compound & symmetry & case & method & remark & result & measured \\
\hline
La2NiPt3P4 & P-4m2 & - & r2SCAN & - & minimum Pt–P interatomic distance 2.41 Å; minimum Ni–P interatomic distance 2.46 Å; minimum La–Ni interatomic distance 3.19 Å & - \\
Fe3Pd13 & #38 & neutral Pd-site vacancy (V_Pd) (site 4 of 7), Pd-rich environment, 32 atoms per supercell & HSE06 & doubtful: it includes the strain energy of another functional's geometry & defect formation enthalpy ΔHf 1.45 eV & - \\
ILu3O4 & #123 & - & PET-MAD-S 1.6 (machine-learned potential) & - & lowest zone-center optical phonon frequency (negative if imaginary) 34.80 cm⁻¹ & - \\
AgCsO & #139 & - & r2SCAN and r2SCAN+rVV10 & - & clamped-ion dielectric permittivity ε(∞) 3.77; ε0 − ε∞ 3.03; RI 1.94; birefringence 0.190; below-gap reflectance 0.102; electronic polarisability 9.01 Å³ per formula unit & - \\
Fr2PSe5 & #2 & - & r2SCAN+rVV10 & - & volume 35.8 Å3/atom & - \\
Hf2NiPd & #12 & - & r2SCAN & - & volume 17.2 Å3/atom & - \\
Hf2NNbTi & #123 & - & HSE06 & - & lowest zone-center optical phonon frequency (negative if imaginary) 129.3 cm⁻¹ & - \\
Pd5In & P-62m & - & HISS & - & volume 15.6 Å3/atom & - \\
Ca3Ga4In2 & #156 & - & r2SCAN & - & elastic constant C11 108 GPa; elastic constant C12 40.5 GPa; elastic constant C13 22.0 GPa; elastic constant C33 81.5 GPa; elastic constant C44 51.0 GPa; elastic constant C14 -5.9 GPa & - \\
skutterudite RhSb3 & - & - & vdW-DF-cx & - & K0 98 GPa & bulk modulus = 95 GPa (skutterudite, powder, 298 K, Birch fit below 10 GPa, B0' fixed at 6, high-pressure XRD) \\
Ba3In2O16P4 & #14 & evaluated at temperature T = 300 K & r2SCAN & - & frequency at which the normalised accumulated lattice thermal conductivity reaches 50% 39 cm⁻¹; frequency at which the normalised accumulated lattice thermal conductivity reaches 90% 138 cm⁻¹ & - \\
AuCu4Tb & #216 & - & r2SCAN & - & optical dielectric constant (real part, 633 nm) 5.7; imaginary part of the dielectric constant at a wavelength of 633 nm 12 & - \\